DFT results

| formula | symmetry | case | theory | result |
|---|---|---|---|---|
| SbNi2AlO6 | R3 | -1% biaxial strain in the (0001) plane | DFT (PBE) | maximum site-projected spin moment 1.467 Bohr magnetons; ΔE vs. the undeformed cell 2.400 meV/atom; mean in-plane stress σ∥ (positive = tensile) -3.520 GPa |
| tetragonal LiScSi | P4/nmm | - | DFT (r2SCAN) | total magnetic moment per atom 0.00 μB per atom |
| cubic Li8TeO3 | Pm-3m | - | DFT (PBEsol) | mass density 2.795 g/cm3; mean nearest-neighbour distance 2.195 angstrom; lattice parameter a 5.159 angstrom; avg. distance from O to its 8 NNs 2.173 angstrom; avg. distance from Te to its 8 NNs 2.444 angstrom |
| orthorhombic TlThF5 | Amm2 | - | hybrid DFT (HSE06) | calculated E_gap 5.10 eV |